Computed values

LDA run on alpha2-AlTi3 finished: unit-cell volume (8 atoms) = 124.7 Å³
r²SCAN+rVV10 run on rock-salt TlBr [Fm-3m] finished: conventional cell volume (Z = 4) = 287.8 Å³